Simulation summary

At the r2SCAN meta-GGA level, trigonal FK2S2V (P-3m1, #164) shows a mean Bader charge (K) of 0.83 e, a mean Bader charge (V) of 1.57 e, a mean Bader charge (S) of -1.18 e and a mean Bader charge (F) of -0.87 e.
At the r²SCAN+rVV10 level, monoclinic Br6GdTl3 (C2, #5) shows an effective density of valence states at 300 K of 3.1e+19 per cm³, a distance to the next valence band of its spin of 0.17 eV and a distance to the valence top of the other spin of 0.06 eV.
At the HSE06 with spin–orbit coupling level, valence-band holes in orthorhombic AuCs3Ge4 (Pmmn, #59) shows a Seebeck coefficient at 600 K (doping 1e+18 per cm³) of 688 μV/K, a Seebeck coefficient at 600 K (doping 1e+19 per cm³) of 490 μV/K, a Seebeck coefficient at 600 K (doping 1e+20 per cm³) of 294 μV/K and a Seebeck coefficient at 600 K (doping 1e+21 per cm³) of 121 μV/K.
At the r2SCAN meta-GGA level, hexagonal CHf2Zn (P6_3/mmc, #194) shows a bulk modulus of 133 GPa.
According to DFT-LDA, tetragonal AuIn2Pd (P4/mmm, #123) (at 10 GPa) has a volume of 16.6 Å³/atom.
According to r2SCAN meta-GGA, tetragonal Cu2Pd5SbSr2 (P4/mbm, #127) has a volume of 18.3 Å³/atom.
At the r2SCAN meta-GGA level, orthorhombic C4RhY3 (Immm, #71) shows an interband ε2 (3 eV) of 10 and an interband ε2 (5 eV) of 7.7.
At the r²SCAN+rVV10 with HSE06 band edges level, fcc Co(111) on marcasite-type OsSb2(110), coincidence cell 3 (remark: this method failed a lab check: a barrier's change between two metals on one substrate) shows an electron barrier of -0.0252 eV and a hole barrier of 0.910 eV.
At the PET-OMAD-S+D3(BJ) (machine-learned potential) level, triclinic C10H12N2O8S2 (P-1, #2) (at 2 GPa) shows a lowest optical phonon at the zone centre (negative if imaginary) of 58.38 cm⁻¹.
At the r2SCAN meta-GGA level, monoclinic As4CrFe (P2/m, #10) shows a plasma frequency of 1.44 eV, a rms Fermi velocity of 1.76 ×10⁵ m/s, a resistivity times mean free path of 54.4 ×10⁻¹⁶ Ω m², a lowest plasma frequency of 0.81 eV, a highest plasma frequency of 1.90 eV and a resistivity times mean free path along best axis of 34.5 ×10⁻¹⁶ Ω m².
According to r2SCAN meta-GGA, monoclinic N6Pm3PrSm2 (C2/m, #12) has an electrons per atom (filled shells, N 2p) of 4.1 and a band centre from the valence band top (filled shells, N 2p) of -1.57 eV.
At the rev-vdW-DF2 level, rhombohedral Bi6O12Os (R-3, #148) shows a density of states within about 0.4 eV of the Fermi level of 0.327 states/eV per atom.
At the r²SCAN+rVV10 with HSE06 band edges level, the trigonal Ge2Sb2Te5(0001)/trigonal BaMg2Sb2(0001) interface shows a valence offset (film less substrate) of -0.373 eV and a conduction offset (film less substrate) of -1.21 eV.
According to HISS, tetragonal LiRh2Si2 (P4/mbm, #127) has a computed band gap of 0.00 eV.
At the r²SCAN+rVV10 level, monoclinic BiCrIn2S6 (P2_1/m, #11) shows an electrons per atom (filled shells, Cr 3d) of 4.7, a band centre from the Fermi level (filled shells, Cr 3d) of -2.73 eV, an electrons per atom (filled shells, S 3p) of 4.6 and a band centre from the Fermi level (filled shells, S 3p) of -3.24 eV.
At the r2SCAN meta-GGA level, monoclinic Cs6PRb (C2/c, #15) shows a volume of 97.8 Å³/atom.
At the r2SCAN meta-GGA level, tetragonal PdZnZr6 (I4/mmm, #139) shows a colour CIELAB (L*) of 83, a colour CIELAB (a*) of -1, a colour CIELAB (b*) of 9 and a colour CIELAB (C*) of 9.
According to HSE06 hybrid DFT, a substitutional In impurity at the Cd site (In(Cd)) in orthorhombic ordered CdSe0.25S0.75 (Pmn2_1, #31) (Wyckoff position 4b at (0.24, 0.66, 0.98)) has a transition level above valence band (+1/0) of 2.02 eV and a transition level below conduction band (+1/0) of 0.03 eV.
At the r2SCAN meta-GGA level, triclinic O4Ra3Se2Sr3 (P-1, #2) shows a density of 5.855 g/cm³, a mean distance to the nearest neighbour of 2.576 Å, a lattice constant a of 6.645 Å, a lattice constant b of 6.934 Å, a lattice constant c of 7.905 Å and a mean distance from the Se site to its 6 nearest neighbours of 3.349 Å.
At the HSE06 hybrid DFT level, orthorhombic MoNNa5O4 (Cmcm, #63) shows a computed band gap of 4.10 eV.
According to r²SCAN+U+rVV10, a (10-17)-oriented surface of molysite (Cl3Fe) (R-3, #148) (Cl termination above Cl and Fe, from the bulk band edges) has a surface electron affinity of 5.90 eV.
At the DFT (PBEsol) level, rock-salt SeSr shows a lattice constant a of 6.204 Å, a density of 4.633 g/cm³, a mean distance to the nearest neighbour of 3.102 Å and a mean distance from Sr to its 6 nearest neighbours of 3.102 Å. In experiments on it, a = 6.23 Å (cF8) and the density is 4.54 g/cm³.
According to r2SCAN meta-GGA, monoclinic LuO8Ta2Y (P2, #3) has a formation energy of -3.55 eV/atom.
At the r2SCAN meta-GGA level, orthorhombic Au3LaSr2 (Cmmm, #65) shows a daylight through a 10 nm film of 59 %, a width of hyperbolic range of 0.00 eV and a mean interband ε2 from 800 to 2500 nm of 25.